Task: estimate the HSE06 result for Ca₄O₅Zn (I4, tetragonal).
Answer: theoretical VBM–CBM gap 4.9 eV

Task: estimate the DD-r²SCANH result for baddeleyite-type NOTa ((001)-plane biaxial strain: -1%).
Answer: theoretical VBM–CBM gap 3.2 eV
Experimentally, unstrained NOTa (P21/c) has a band gap of 2.5 eV (approximate value).

Task: estimate the HSE06 result for AgCaLaSe₃ (P2₁/m, monoclinic).
Answer: theoretical VBM–CBM gap 1.6 eV

Task: estimate the r2SCAN result for Ag₂Se (Pnma, orthorhombic).
Answer: theoretical VBM–CBM gap 0.1 eV
Experiment gives Ag2Se (P212121) a band gap of 0.08 eV (293 K).

Task: estimate the r2SCAN result for SnGeMoSiO6 (R3).
Answer: theoretical VBM–CBM gap 0.0 eV

Q: What does HSE06 give for AuBaSTe₂Y (Cmcm, orthorhombic)?
A: The theoretical VBM–CBM gap is 1.3 eV.

Task: estimate the HSE06 result for As₂B₃GaSb₂ (Cm, monoclinic) (+1% strain applied along the [010] axis).
Answer: theoretical VBM–CBM gap 0.5 eV

Task: estimate the HSE06 result for Ga₈Si₄₈Te₇ (R3m, rhombohedral).
Answer: theoretical VBM–CBM gap 0.4 eV

Task: estimate the r²SCAN+SOC result for KFeF6 (R-3) (on the lattice of KOsF6).
Answer: theoretical VBM–CBM gap 1.9 eV

Task: estimate the HSE06 result for Tm2Ru2O7 (Fd-3m) (remark: 4f levels left out).
Answer: theoretical VBM–CBM gap 1.6 eV

Task: estimate the HSE06 result for MgAu2O4 (I41/a).
Answer: theoretical VBM–CBM gap 3.0 eV

Task: estimate the r²SCANh result for La₆O₁₂W (R-3, rhombohedral).
Answer: theoretical VBM–CBM gap 4.4 eV

Q: What does HSE06 give for Cl₆MgRbSc (P312, trigonal)?
A: The theoretical VBM–CBM gap is 5.8 eV.

Q: What does HSE06 give for Cs3LuAs2 (Ibam)?
A: The theoretical VBM–CBM gap is 1.3 eV.

Task: estimate the HSE06 result for CdCs₂GeTe₄ (Fddd, orthorhombic).
Answer: theoretical VBM–CBM gap 1.5 eV

Q: What does r²SCANh give for BaO₅Sr₄ (R-3m, rhombohedral)?
A: The theoretical VBM–CBM gap is 4.0 eV.

Q: What does r²SCAN+SOC give for Na₃Te₄V (P-43m, cubic)?
A: The theoretical VBM–CBM gap is 1.2 eV.

Task: estimate the PBEsol+D3 result for C9H5N (P-1).
Answer: theoretical VBM–CBM gap 2.9 eV

Q: What does r2SCAN give for BBa₂CuO₅ (P2₁/m, monoclinic) (NM calculation)?
A: The theoretical VBM–CBM gap is 1.0 eV.

Task: estimate the PBEsol+D3 result for CsLi₂O₄RbSi (P-1, triclinic).
Answer: theoretical VBM–CBM gap 4.2 eV

Q: What does r²SCAN+rVV10 give for BiSbW (I4/mmm, tetragonal) (-0.8% strain applied along the [001] axis)?
A: The theoretical VBM–CBM gap is 0.0 eV.

Task: estimate the r2SCAN result for La6FeBi2 (P-62m).
Answer: theoretical VBM–CBM gap 0.0 eV

Task: estimate the HSEsol result for Pt₂Si₂TiZr (R3m, rhombohedral).
Answer: theoretical VBM–CBM gap 1.8 eV

Task: estimate the evGW0@r²SCAN result for Rb₄SeTe (R-3m, rhombohedral) ((11-20)-plane biaxial strain: -3.6%).
Answer: theoretical VBM–CBM gap 3.7 eV